Computed values

NaZnAs in P4/nmm | PET-OMat-S (machine-learned potential) | volume of the conventional unit cell: 125.7 Å³ | number of formula units Z: 2
Ca2HgGe (calcium mercury germanide) in I4/mmm | r2SCAN meta-GGA | cell volume: 202.1 Å³ | number of atoms in the cell: 8
LN-type ZnTiO3 | r2SCAN meta-GGA | unit cell volume (hexagonal axes, 30 atoms): 308.8 Å³
YPSe4 in P-1 | optB86b-vdW | cell volume V (12 atoms): 319.2 Å³ | volume per atom: 26.60 Å³
K2EuSiSe5 in P21/c | rVV10 | conventional cell volume: 1032 Å³ | number of formula units Z: 4 | volume per atom: 28.68 Å³
Ta3MoN4 (tantalum molybdenum nitride) in P2/m | MACE-MPA-0 (machine-learned potential) | volume of the conventional unit cell (Z = 1): 85.83 Å³
MnFe in P6mm | DFT (PBEsol) (remark: doubtful) | volume of the unit cell (6 atoms): 61.33 Å³ | volume per atom: 10.22 Å³
GaTaO4 (gallium tantalum oxide) in Pmc21 | DFT (PBE) | unit-cell volume (12 atoms): 151.5 Å³
MgHf11Si8 (magnesium hafnium silicide) in P4/m | PET-OMat-S (machine-learned potential) | unit cell volume: 360.8 Å³ | number of atoms in the cell: 20
MnNi6 in C2/m | MEAM (force field) | volume of the conventional unit cell: 155.9 Å³ | number of formula units Z: 2
VSnS3Se in P21/m | PBE+D3(BJ) | cell volume V (Z = 2): 244.7 Å³ | volume per atom: 20.39 Å³
MgPt intermetallic in P4/mmm | r2SCAN meta-GGA | cell volume V (Z = 1): 30.90 Å³